formula & space group & system & functional & AMSET-predicted Seebeck coefficient α at 600 K for 10¹⁹ cm⁻³ electron doping [μV/K] \\
\hline
Ag$_{2}$CdGeSe$_{4}$ & I$\bar{4}$ & temperature: 600, bands: hse06, carriers: electrons, doping: 19 & AMSET without the carriers' screening of phonons (r2SCAN's bands fitted to HSE06's, with spin-orbit coupling) & -143 \\